First-principles data

formula & symmetry & system & functional & remark & result & measured \\
\hline
GaAl$_{2}$P$_{3}$ & I$\bar{4}$m2 & [001] axis strained uniaxially by -0.8% & r²SCAN+D3(BJ) & doubtful & electron effective mass 0.34 m0 & - \\
stannite-type Cu$_{2}$CdSnTe$_{4}$ & - & - & r²SCAN+rVV10 & - & mass density 6.07 g/cc; energy relative to competing phases 12 meV per atom; atomization energy per atom 3.13 eV atom⁻¹ & density 6.127 g/cm³ (stannite, 300 K, X-ray) \\
Ba2LuTaO6 & Fm-3m & - & the Bethe-Salpeter equation (on r²SCAN's bands) & - & lowest singlet exciton binding energy from the Bethe–Salpeter equation 0.651 eV; energy of the first non-dark singlet exciton relative to the lowest singlet 133 meV; E(S$_{1}$) − E(T$_{1}$) 132.4 meV & - \\
Ca electrode on GaP(110) with a spacer of MgS 2 planes thick & - & - & LDA & - & electron Schottky barrier 1.51 eV; log10 of the midgap density of states 13.11 per eV and cm²; separation work 1.50 J m⁻²; Schottky pinning parameter S 0.26 & - \\
Ba2BiTaO6 & R-3 & - & r2SCAN meta-GGA & - & m$_{p}$* (large electron polaron) 0.793 m0; Fröhlich coupling constant for electrons 2.06; large electron polaron binding energy 142.2 meV; mean LO-phonon energy E$_{LO}$ 67 meV; ε$_{∞}$ (polaron model input) 5.14 & - \\
zircon-type LuVO4 & I41/amd & - & PET-OMAD-S (machine-learned potential) & - & lowest zone-center optical phonon frequency (negative if imaginary) 88.95 cm⁻¹ & - \\
NaCl-type barium selenide & - & ε$_{biax}$ = +1% in the (001) plane & PET-MAD-S 1.6 (machine-learned potential) & - & elastic strain energy 2.227 meV per atom; avg. in-plane stress (+ = tension) 0.934 GPa & - \\
tricadmium silicate (Cd$_{3}$SiO$_{5}$) & P4/nmm & - & r2SCAN meta-GGA & - & mass density 6.35 g/cc; energy relative to competing phases 1 meV per atom; atomization energy per atom 4.34 eV atom⁻¹ & - \\